First-principles data

Within r2SCAN, Sm$_{2}$ScV$_{3}$O$_{12}$ [I4$_{1}$/amd, No. 141] is found to have a static relative permittivity of 16.